At the the study of doping limits (r2SCAN+rVV10, against HSE06's band edges) level, trigonal Ca$_{2}$Ga$_{2}$Se$_{2}$S$_{3}$ (space group P$\bar{3}$m1) shows a CBM energy minus n-type Fermi-level pinning energy of -0.73 eV and a p-type doping limit above the VBM of 0.30 eV.
At the the study of doping limits (r2SCAN+rVV10, against HSE06's band edges) level, rhombohedral TiS$_{2}$ (space group R$\bar{3}$m) shows a CBM energy minus n-type Fermi-level pinning energy of -0.45 eV and a p-type doping limit above the VBM of 0.32 eV.
At the the study of doping limits (r2SCAN+rVV10, against HSE06's band edges) level, trigonal ordered Mg$_{0.2}$Zn$_{0.8}$Te (space group P3m1) shows a CBM energy minus n-type Fermi-level pinning energy of 0.41 eV.
At the the study of doping limits (r2SCAN, against HSE06's band edges) level, rhombohedral HgCdSeS (space group R3m) shows a CBM energy minus n-type Fermi-level pinning energy of -0.71 eV and a p-type doping limit above the VBM of -0.19 eV.
At the the study of doping limits (r2SCAN+rVV10, against HSE06's band edges) level, orthorhombic Pr$_{2}$SeS$_{2}$ (space group Pnma) shows a CBM energy minus n-type Fermi-level pinning energy of -1.60 eV and a p-type doping limit above the VBM of -0.18 eV.
At the the study of doping limits (r2SCAN, against HSE06's band edges) level, monoclinic Sr$_{4}$GeN$_{4}$ (space group C2/c) shows a CBM energy minus n-type Fermi-level pinning energy of -0.44 eV and a p-type doping limit above the VBM of 0.59 eV.